Simulation summary

formula; space group; case; method; remark; result; experiment
Ca2 Cd1 Sb2; Cmc21; -; r2SCAN+rVV10; -; "E above hull 0.0 meV/atom; cohesive energy 3.23 eV/atom; volumetric mass density 4.95 g/cm^3; spin-orbit-corrected formation energy per atom -0.959 eV/atom"; -
LiGaAl2SnAs4; R3m; -; r2SCAN; -; formation energy -0.50 eV/atom; -
I6 In1 Zr1; C2; -; r2SCAN+rVV10; -; m_e* 2.40 m_e; -
orthorhombic antimony sulfide; -; O_S center, 4c (0.2, 0.25, 0.31); r2SCAN+rVV10 with HSE06 band edges; further charges may be stable; "E_ZPL (hole capture, initial charge -2) 1.20 eV; Franck-Condon shift d_FC for capture of a hole by a center of charge -2 0.41 eV; average vibrational quantum for hole capture by a center of charge -2 17 meV; lower bound on the HR factor for hole capture at charge -2 25.1; classical hole capture barrier (q = -2) 0.38 eV; vertical emission energy for radiative hole capture by the -2 state 0.79 eV"; -
Y3ZrFe8; R3m; -; r2SCAN; -; "Y 4d projected DOS at the Fermi level (states/eV per Y atom) 0.41; Zr 4d projected DOS at the Fermi level (states/eV per Zr atom) 0.36; Fe 3d projected DOS at the Fermi level (states/eV per Fe atom) 0.49"; -
O6 Rh1 Te1 Y1; P-31c; -; r2SCAN; -; "EFG V_zz (O) -11.2 ×10²¹ V/m²; asymmetry parameter of the electric field gradient at O 0.68; O quadrupolar coupling magnitude 6.93 MHz; maximum oxygen nuclear quadrupole resonance (NQR) frequency 1.93 MHz"; -
α-sodium hydroxide; -; -; r2SCAN+rVV10 shifted to the HSE06 gap; -; "refractive index extrapolated to infinite wavelength 1.48; ε_∞ 2.19; refractive index at a wavelength of 589 nm 1.50; long-wavelength Δn 0.058; 589 nm birefringence 0.054; Abbe number 43"; refractive index 1.457 (orthorhombic, at 589 nm, least principal value)
H1 La1 Se1 Te1; Pm; -; rVV10; -; lowest zone-center optical phonon frequency (negative if imaginary) 45.02 cm-1; -